Calculated properties

r²SCAN run on Zn0.25Mg0.75SiN2 (Pna2_1, no. 33), random solid solution finished: mixing energy = -0.7 meV/atom, interaction parameter = -0.015 eV per shared site, density = 3.58 g/cm³, volume above Vegard's law = 0.0 %
r²SCAN run on CoPdMnAl (Fm-3m, no. 225), random solid solution finished: mixing energy = -10.1 meV/atom, interaction parameter = -0.081 eV per shared site, net spin moment = 1.26 μB/atom, density = 7.82 g/cm³, volume above Vegard's law = 1.9 %
r²SCAN run on Cr0.25Zn0.75O (P6_3/mmc, no. 194), random solid solution finished: mixing energy = 41.3 meV/atom, interaction parameter = 0.440 eV per shared site, net spin moment = 0.00 μB/atom, density = 5.71 g/cm³, volume above Vegard's law = -1.9 %
r²SCAN run on Mo0.125Sc0.875N (Fm-3m, no. 225), random solid solution finished: mixing energy = -58.3 meV/atom, interaction parameter = -1.066 eV per shared site, net spin moment = 0.00 μB/atom, density = 4.87 g/cm³, volume above Vegard's law = -1.0 %
r²SCAN run on Zr0.25Hf0.75Ge2 (Cmcm), random alloy finished: mixing energy = -0.1 meV/atom, interaction parameter = -0.002 eV per shared site, density = 9.33 g/cm³, volume above Vegard's law = 0.0 %
r²SCAN run on Cu2Hg0.5Co0.5SnS4 (I-42m, no. 121), random solid solution finished: mixing energy = 5.2 meV/atom, interaction parameter = 0.167 eV per shared site, net spin moment = 0.00 μB/atom, density = 5.15 g/cm³, volume above Vegard's law = -0.1 %
r²SCAN run on Ag3As0.75P0.25O4 (P-43n), random alloy (remark: The cell didn't keep the structure that is given, since the atoms of one kind of site moved 0.27 Å together, so its values are those of a distorted form) finished: mixing energy = -1.2 meV/atom, interaction parameter = -0.051 eV per shared site, density = 6.57 g/cm³, volume above Vegard's law = 0.1 %
r²SCAN run on MoRh0.5Ir0.5 (Pmma, no. 51), random solid solution finished: mixing energy = -3.6 meV/atom, interaction parameter = -0.029 eV per shared site, density = 13.84 g/cm³, volume above Vegard's law = 0.0 %
r²SCAN run on Gd2Si0.375Ge0.625O5 (P2_1/c, no. 14), random solid solution finished: mixing energy = 4.0 meV/atom, interaction parameter = 0.138 eV per shared site, net spin moment = 0.00 μB/atom, density = 6.98 g/cm³, volume above Vegard's law = 0.1 %
r²SCAN run on Ni0.75Co2.25B (Pnma), random alloy finished: mixing energy = 15.5 meV/atom, interaction parameter = 0.111 eV per shared site, net spin moment = 0.88 μB/atom, density = 8.39 g/cm³, volume above Vegard's law = 0.6 %
r²SCAN run on ZrSi0.75Ge0.25O4 (I4_1/a, no. 88), random solid solution finished: mixing energy = 3.1 meV/atom, interaction parameter = 0.099 eV per shared site, density = 5.37 g/cm³, volume above Vegard's law = 0.1 %
r²SCAN run on Gd1.75Y0.25O3 (Ia-3, no. 206), random solid solution finished: mixing energy = 0.5 meV/atom, interaction parameter = 0.011 eV per shared site, net spin moment = 0.00 μB/atom, density = 7.33 g/cm³, volume above Vegard's law = 0.0 %